Simulation summary

Au<sub>5</sub>Co [Cmmm, orthorhombic] was studied in PBEsol (remark: not the ground state; doubtful), where its electronic DOS in a window of about ±0.2 eV centered on the Fermi energy equals 0.919 states/eV per atom.

PbAuSb [F-43m, cubic] was studied in r2SCAN, where its electronic DOS in a window of about ±0.2 eV centered on the Fermi energy equals 0.254 states/eV per atom and its average v<sub>F</sub> equals 6.922 10⁵ m/s.

BaAg5 [F-43m] was studied in PBEsol, where its electronic DOS in a window of about ±0.2 eV centered on the Fermi energy equals 0.602 states/eV per atom, its isotropic shear modulus μ (Hill approximation) equals 19.15 GPa, its isotropic Young's modulus in the Voigt–Reuss–Hill (VRH) scheme equals 52.72 GPa, its single-crystal elastic constant C11 equals 94.32 GPa, its single-crystal elastic constant C12 equals 59.33 GPa and its single-crystal elastic constant C44 equals 20.35 GPa.

Nb<sub>2</sub>V [I4/mmm, tetragonal] was studied in r2SCAN, where its electronic DOS in a window of about ±0.2 eV centered on the Fermi energy equals 1.549 states/eV per atom, its average v<sub>F</sub> equals 3.984 10⁵ m/s, its Drude ħω_p (rms average over x, y and z) equals 7.241 eV, its ħω_p,ab equals 7.598 eV, its Drude ħω_p (c-axis component) equals 6.468 eV and its ρ<sub>0λ</sub> averaged over transport directions equals 4.706 10⁻¹⁶ Ω m².

Within r2SCAN, InCoSi [P2<sub>1</sub>/m, monoclinic] is found to have an electronic DOS in a window of about ±0.2 eV centered on the Fermi energy of 0.517 states/eV per atom.

MgPtCu2 [P4/mmm] was studied in PBEsol+SOC, where its electronic DOS in a window of about ±0.2 eV centered on the Fermi energy equals 0.217 states/eV per atom and its average v<sub>F</sub> equals 8.111 10⁵ m/s.

Within r2SCAN, AgCd [P4/nmm, tetragonal] is found to have an electronic DOS in a window of about ±0.2 eV centered on the Fermi energy of 0.250 states/eV per atom, an average v<sub>F</sub> of 13.13 10⁵ m/s, a Drude ħω_p (rms average over x, y and z) of 8.955 eV, a ħω_p,ab of 9.179 eV, a Drude ħω_p (c-axis component) of 8.491 eV and a ρ<sub>0λ</sub> averaged over transport directions of 9.497 10⁻¹⁶ Ω m².

Ru was studied in HSE06, where its electronic DOS in a window of about ±0.2 eV centered on the Fermi energy equals 0.577 states/eV per atom and its average v<sub>F</sub> equals 9.344 10⁵ m/s.

PtRuGe2Si2 [R-3m] was studied in HSE06, where its electronic DOS in a window of about ±0.2 eV centered on the Fermi energy equals 0.342 states/eV per atom.

Within HSE12s, Ba2Pt2Pd2As3 [I-4m2] is found to have an electronic DOS in a window of about ±0.2 eV centered on the Fermi energy of 0.302 states/eV per atom.

GaVTa [Imma, orthorhombic] (+1% biaxial strain in the (100) plane, other dimensions held) was studied in PBEsol, where its electronic DOS in a window of about ±0.2 eV centered on the Fermi energy equals 0.753 states/eV per atom, its energy relative to the unstrained structure equals 4.148 meV per atom and its avg. in-plane stress (+ = tension) equals 4.385 GPa.

Within HSE06, CuRuLa<sub>4</sub> [Cmmm, orthorhombic] is found to have an electronic DOS in a window of about ±0.2 eV centered on the Fermi energy of 1.117 states/eV per atom.